DFT results

PbSe2O5 [P21/c]; r²SCAN; per-atom electron population of the occupied O(2p) states 4.8; band center ε_2p − E<sub>VBM</sub> of occupied O states -2.84 eV